{"formula": "trigonal BaP2N4", "sg": "P-31m", "xc": "an estimate of Eu²⁺'s light (r2SCAN+U ΔSCF and a learned potential's force constants)", "estimated Stokes shift of Eu²⁺ [eV]": 0.21, "estimated width of Eu²⁺'s emission band at 300 K [meV]": 190}
{"formula": "orthorhombic Ca2PN3", "sg": "Cmce", "xc": "an estimate of Eu²⁺'s light (r2SCAN+U ΔSCF and a learned potential's force constants)", "estimated Stokes shift of Eu²⁺ [eV]": 0.36, "estimated width of Eu²⁺'s emission band at 300 K [meV]": 252}